We ran r2SCAN meta-GGA on SrLiO2 [P4/mmm] and found that its cell volume V (Z = 1) is 52.89 Å³.